crystal; symmetry; theory; reflection dip wavelength λ_dip [nm]; reflectivity at the dip wavelength [%]
NbNi6Cu; P-6m2; r²SCAN; 510; 59
HfZrTi; P-6m2; r²SCAN; 410; 53